Simulation summary

We ran DFT (r2SCAN) on TiFeIr4Zn2 in P4/mmm and found that its net magnetic moment is 4.27 μB/formula unit.
We ran DFT-PBE on TiVO4 in P21/c (remark: other calculations of this phase find no net moment) and found that its net magnetic moment is 1.00 μB/formula unit.
When BeCoAlO4 in P4122 is calculated with r2SCAN+U, the net magnetic moment is 0.00 μB/formula unit.
When Mn4B in I4/mcm is calculated with DFT (r2SCAN) (remark: the magnetic order is undecided), the net magnetic moment is 0.5 μB/formula unit.
When La11LuGa20O48 in F222 is calculated with hybrid DFT (HSE06), the net magnetic moment is 0.00 μB/formula unit.
We ran DFT (r2SCAN) on SrCaGa4O8 in Imm2 and found that its net magnetic moment is 0.00 μB/formula unit.
We ran DFT (r2SCAN) on PbFCl-type BaHCl and found that its net magnetic moment is 0.00 μB/formula unit.
We ran DFT (LDA) on Ca2AgAl in Cmcm and found that its net magnetic moment is 0.00 μB/formula unit.
We ran DFT (r2SCAN) on Mn5Al3 in I4/mcm (remark: another spin order may be lower) and found that its net magnetic moment is 17.53 μB/formula unit.
When TiNbO4 in I-4m2 is calculated with TM, the net magnetic moment is 0.65 μB/formula unit.
When FeInO3 in R32 is calculated with DFT (r2SCAN), the net magnetic moment is 0.00 μB/formula unit.
When Rb3Cr3TeS5 in Cm is calculated with hybrid DFT (HSE06) (remark: another spin order may be lower), the net magnetic moment is 9.0 μB/formula unit.
We ran r2SCAN+rVV10 on Ge5OSe4 in C2 and found that its net magnetic moment is 0.00 μB/formula unit.
We ran r2SCAN+rVV10 on PtO in P42/mmc and found that its net magnetic moment is 0.00 μB/formula unit.
We ran DFT (r2SCAN) on Mg4Rh4Pt3Ge6 in Pm-3n and found that its net magnetic moment is 0.00 μB/formula unit.
We ran DFT (r2SCAN) on CaMgNi in P-62m and found that its net magnetic moment is 0.00 μB/formula unit.
When CoPt2 in Cmcm is calculated with optPBE-vdW, the net magnetic moment is 2.4 μB/formula unit.
We ran r2SCAN+rVV10 on AuO2 in P42/mnm and found that its net magnetic moment is 0.00 μB/formula unit.
We ran r2SCAN+U on BeMnF4 in I-42m and found that its net magnetic moment is 0.00 μB/formula unit.
We ran r2SCAN+rVV10 on N3S4Cl in Cmcm and found that its net magnetic moment is 0.00 μB/formula unit.
We ran r2SCAN+D3(BJ) on VOBr2 in Immm (remark: other calculations of this phase find no net moment) and found that its net magnetic moment is 1.0 μB/formula unit.
When CePtBi in F-43m is calculated with DFT-PBE (remark: other calculations of this phase find no net moment), the net magnetic moment is 0.94 μB/formula unit.
When Fe9Ga2Si in I4/mmm is calculated with vdW-DF-cx (remark: another spin order may be lower), the net magnetic moment is 17.67 μB/formula unit.
When spinel CdCr2S4 in Fd-3m is calculated with r2SCAN+rVV10, the net magnetic moment is 6.00 μB/formula unit.